[GGA-PBEsol] WFe2Ni (space group I-4m2, No. 119): elastic constant C12 = 218.2 GPa, elastic constant C13 = 218.2 GPa, elastic constant C33 = 373.4 GPa, elastic constant C44 = 170.4 GPa, largest spin moment on one atom = 1.786 μB, Poisson's ratio (Hill average) = 0.303